formula; space group; functional; result
Nb3Pt2V3; Pmm2, orthorhombic; r2SCAN; "energy above the convex hull 32 meV atom⁻¹; atomization energy per atom 6.03 eV per atom; electronic density of states at the Fermi level N(E_F) 0.77 per eV per atom; bare Sommerfeld coefficient 14.56 mJ/(mol K²); ρ 10.8 g cm⁻³; formation energy E_f calculated with spin–orbit coupling (SOC) -0.450 eV per atom"
ScY2Zn2; P4/mbm, tetragonal; r2SCAN; "energy above the convex hull 60 meV atom⁻¹; atomization energy per atom 3.31 eV per atom; electronic density of states at the Fermi level N(E_F) 0.82 per eV per atom; bare Sommerfeld coefficient 9.65 mJ/(mol K²); ρ 4.94 g cm⁻³"
La2MgP3Rh4; P-4m2, tetragonal; r2SCAN; "energy above the convex hull 57 meV atom⁻¹; atomization energy per atom 5.26 eV per atom; electronic density of states at the Fermi level N(E_F) 0.43 per eV per atom; bare Sommerfeld coefficient 10.2 mJ/(mol K²); ρ 7.72 g cm⁻³"
BiTaTi4; P-1, triclinic; r2SCAN; "energy above the convex hull 79 meV atom⁻¹; atomization energy per atom 4.88 eV per atom; electronic density of states at the Fermi level N(E_F) 0.67 per eV per atom; bare Sommerfeld coefficient 9.42 mJ/(mol K²); ρ 8.51 g cm⁻³; formation energy E_f calculated with spin–orbit coupling (SOC) -0.027 eV per atom"
Nb7Ta2Ti3; Immm, orthorhombic; r2SCAN; "energy above the convex hull 43 meV atom⁻¹; atomization energy per atom 6.21 eV per atom; electronic density of states at the Fermi level N(E_F) 1.47 per eV per atom; bare Sommerfeld coefficient 41.6 mJ/(mol K²); ρ 9.00 g cm⁻³; formation energy E_f calculated with spin–orbit coupling (SOC) 0.038 eV per atom"
Cs3S8SnU3; R-3m, rhombohedral; r²SCAN+rVV10; "energy above the convex hull 24 meV atom⁻¹; atomization energy per atom 4.83 eV per atom; electronic density of states at the Fermi level N(E_F) 0.27 per eV per atom; bare Sommerfeld coefficient 9.4 mJ/(mol K²); ρ 5.25 g cm⁻³; formation energy E_f calculated with spin–orbit coupling (SOC) -1.591 eV per atom"
Cr3Si2V3; Pmm2, orthorhombic; r2SCAN; "energy above the convex hull 10 meV atom⁻¹; atomization energy per atom 4.61 eV per atom; electronic density of states at the Fermi level N(E_F) 0.41 per eV per atom; bare Sommerfeld coefficient 7.76 mJ/(mol K²); ρ 6.31 g cm⁻³"
Ru4SiV3; R-3m, rhombohedral; r2SCAN; "energy above the convex hull 0.0 meV atom⁻¹; atomization energy per atom 5.97 eV per atom; electronic density of states at the Fermi level N(E_F) 0.67 per eV per atom; bare Sommerfeld coefficient 12.72 mJ/(mol K²); ρ 9.29 g cm⁻³"
PtZnZr; Cmcm, orthorhombic; r2SCAN; "energy above the convex hull 0.0 meV atom⁻¹; atomization energy per atom 5.19 eV per atom; electronic density of states at the Fermi level N(E_F) 0.53 per eV per atom; bare Sommerfeld coefficient 3.78 mJ/(mol K²); ρ 11.2 g cm⁻³; formation energy E_f calculated with spin–orbit coupling (SOC) -0.909 eV per atom"
Ir3La2RuSb4; P-4m2, tetragonal; r2SCAN; "energy above the convex hull 23 meV atom⁻¹; atomization energy per atom 5.32 eV per atom; electronic density of states at the Fermi level N(E_F) 0.54 per eV per atom; bare Sommerfeld coefficient 12.6 mJ/(mol K²); ρ 11 g cm⁻³; formation energy E_f calculated with spin–orbit coupling (SOC) -0.739 eV per atom"
Er9Fe10Ge10; Immm; r2SCAN; "energy above the convex hull 47 meV atom⁻¹; electronic density of states at the Fermi level N(E_F) 0.49 per eV per atom; bare Sommerfeld coefficient 33.3 mJ/(mol K²); ρ 9.09 g cm⁻³; μ_net without 4f moments 0.00 μB per formula unit"
Sc5Zr3; Pmn21, orthorhombic; r2SCAN; "energy above the convex hull 18 meV atom⁻¹; atomization energy per atom 4.64 eV per atom; electronic density of states at the Fermi level N(E_F) 1.23 per eV per atom; bare Sommerfeld coefficient 23.20 mJ/(mol K²); ρ 4.28 g cm⁻³"
LaPRh3; I4mm, tetragonal; r2SCAN; "energy above the convex hull 0.0 meV atom⁻¹; atomization energy per atom 5.71 eV per atom; electronic density of states at the Fermi level N(E_F) 0.50 per eV per atom; bare Sommerfeld coefficient 5.95 mJ/(mol K²); ρ 9.18 g cm⁻³"
CuGeLa; I41md, tetragonal; r2SCAN; "energy above the convex hull 34 meV atom⁻¹; atomization energy per atom 4.61 eV per atom; electronic density of states at the Fermi level N(E_F) 0.66 per eV per atom; bare Sommerfeld coefficient 4.68 mJ/(mol K²); ρ 6.92 g cm⁻³"
Ga2Nb2Sc; P4/mbm, tetragonal; r2SCAN; "energy above the convex hull 113 meV atom⁻¹; atomization energy per atom 4.91 eV per atom; electronic density of states at the Fermi level N(E_F) 0.66 per eV per atom; bare Sommerfeld coefficient 7.80 mJ/(mol K²); ρ 6.98 g cm⁻³"
Hg2AuAlSe4; I-42m; r²SCAN+rVV10; "energy above the convex hull 81 meV atom⁻¹; atomization energy per atom 2.86 eV per atom; electronic density of states at the Fermi level N(E_F) 0.005 per eV per atom; bare Sommerfeld coefficient 0.088 mJ/(mol K²); ρ 7.40 g cm⁻³; formation energy E_f calculated with spin–orbit coupling (SOC) -0.380 eV per atom"